DFT results

Formula & Symmetry & Functional & Electronic density of states at the Fermi level N(E$_F$) [per eV per atom] \\
\hline
La$_2$RhIr$_3$As$_4$ & P-4m2 & DFT-r2SCAN & 0.53 \\